Q: What does rev-vdW-DF2 give for monoclinic TiMnSe4 (P2/m)?
A: The cell volume is 124.2 Å³ and the number of formula units Z is 1.

Q: What does DFT (r2SCAN) give for monoclinic Fe2Pd5Pt2 (C2/m)?
A: The cell volume (18 atoms) is 261.9 Å³ and the volume per atom is 14.55 Å³.

Task: estimate the r2SCAN+rVV10 result for Hf2PNSe (R-3m).
Answer: cell volume (hexagonal axes) 544.2 Å³ and number of atoms in the cell 30

Q: What does DFT (r2SCAN) give for cubic CaTcF6 (Fm-3m)?
A: The cell volume (Z = 4) is 581.5 Å³ and the volume per atom is 18.17 Å³.

Task: estimate the SG4 result for orthorhombic NiPtCuAl3 (Pmm2).
Answer: cell volume 94.95 Å³, number of formula units Z 1 and volume per atom 15.83 Å³

Task: estimate the PBE+U result for monoclinic BaAgMnF6 (Cc).
Answer: cell volume 646.6 Å³ and number of atoms in the cell 36

Q: What does DFT (r2SCAN) give for cubic Al (Fm-3m)?
A: The cell volume is 63.71 Å³ and the number of atoms in the cell is 4.

Q: What does RPBE give for orthorhombic Zn2VGe2 (Imm2) (remark: doubtful)?
A: The cell volume (10 atoms) is 188.1 Å³.

Task: estimate the DFT (PBE) result for monoclinic Fe3NiSbAs7 (Pm).
Answer: cell volume 194.9 Å³ and number of formula units Z 1

Task: estimate the DFT (r2SCAN) result for monoclinic SrTi3Au5 (P21/m).
Answer: cell volume (18 atoms) 362.0 Å³ and volume per atom 20.11 Å³

Task: estimate the DFT (PBE) result for cubic Ba2BiTaO6.
Answer: cell volume (40 atoms) 656.0 Å³ and volume per atom 16.40 Å³

Q: What does DFT (r2SCAN) give for BaMg2S3 (Immm)?
A: The cell volume (12 atoms) is 277.8 Å³.

Q: What does LAK give for Mg3TaIr4 (P4/mmm)?
A: The cell volume is 122.1 Å³ and the number of atoms in the cell is 8.

Q: What does hybrid DFT (HSE06) give for triclinic Sr4TiN4 (P-1)?
A: The cell volume (Z = 2) is 328.7 Å³.

Task: estimate the SevenNet-l3i5 (machine-learned potential) result for MgZn2SiO5 (P4/nmm).
Answer: cell volume (Z = 2) 196.5 Å³

Q: What does DFT (PBEsol) give for hexagonal ScTe (P-6m2)?
A: The cell volume is 48.80 Å³, the number of formula units Z is 1 and the volume per atom is 24.40 Å³.

Task: estimate the DFT (r2SCAN) result for triclinic YLu5WO12 (P1).
Answer: cell volume 244.9 Å³, number of formula units Z 1 and volume per atom 12.89 Å³

Q: What does PET-OMat-S (machine-learned potential) give for trigonal IrNi3Au6Al2 (P3m1)?
A: The cell volume (Z = 1) is 195.6 Å³.

Task: estimate the DFT (r2SCAN) result for half-Heusler HoPdSb.
Answer: cell volume 279.7 Å³ and number of formula units Z 4

Q: What does DFT (PBEsol) give for monoclinic In2Al2N3As (Cm)?
A: The cell volume is 244.5 Å³ and the number of atoms in the cell is 16.

Task: estimate the SevenNet-l3i5 (machine-learned potential) result for D022 Ni3Nb.
Answer: cell volume 99.36 Å³ and number of atoms in the cell 8

Task: estimate the r2SCAN+rVV10 result for trigonal Cr3RuCN3 (P3m1).
Answer: cell volume (Z = 1) 67.82 Å³

Task: estimate the hybrid DFT (HSE06) result for orthorhombic K2FeSe2 (Ibam).
Answer: cell volume (20 atoms) 600.6 Å³ and volume per atom 30.03 Å³

Q: What does MACE-MPA-0 (machine-learned potential) give for monoclinic Y6ScGaN8 (P2/m)?
A: The cell volume is 221.3 Å³ and the number of atoms in the cell is 16.

Q: What does DFT (PBEsol) give for tetragonal MoFeAl (I4mm)?
A: The cell volume is 77.52 Å³ and the number of atoms in the cell is 6.

Q: What does DFT (r2SCAN) give for tetragonal YGaOSe2 (P4/nmm)?
A: The cell volume is 194.6 Å³ and the number of formula units Z is 2.

Task: estimate the DFT (r2SCAN) result for tetragonal ScNbCu (P4/nmm).
Answer: cell volume (6 atoms) 104.7 Å³ and volume per atom 17.45 Å³

Task: estimate the DFT (r2SCAN) result for monoclinic Cu2ZnIn2S5 (Cm).
Answer: cell volume 417.4 Å³ and number of formula units Z 2

Task: estimate the r2SCANh result for tetragonal K2NaLaTc2O10 (P-4m2).
Answer: cell volume 254.9 Å³ and number of atoms in the cell 16

Task: estimate the hybrid DFT (HSE06) result for Ga2Al3N3P2 (R3m).
Answer: cell volume (hexagonal axes) 425.5 Å³ and number of atoms in the cell 30

Q: What does DFT (PBEsol) give for monoclinic Sc8Au6CdIn (C2/m)?
A: The cell volume is 623.7 Å³ and the number of atoms in the cell is 32.

Task: estimate the hybrid DFT (HSE06) result for rutile FeF2 (P42/mnm).
Answer: cell volume (6 atoms) 73.86 Å³